Simulation summary

[spin-polarised G0W0 from HSE06 (with r2SCAN+U's spin-orbit coupling added)] CuMnVO4 (Cmcm): splitting of the conduction edge between the spins by G0W0 from HSE06 with spin-orbit coupling = 0.00 eV, band gap by G0W0 from HSE06 with spin-orbit coupling = 2.44 eV, margin from the conduction edge up to the lowest empty d level by G0W0 from HSE06 with spin-orbit coupling = 0.00 eV